Calculated properties

Crystal & Symmetry & Functional & Bulk modulus [GPa] & experiment \\
\hline
rubidium potassium chloride (Rb3KCl4) & Pm-3m & PET-OMAD-S (machine-learned potential) & 17 & K0.25Rb0.75Cl (alloy, rock salt, Fm-3m): bulk modulus 16.49 GPa (single crystal, 300 K, adiabatic, resonance) \\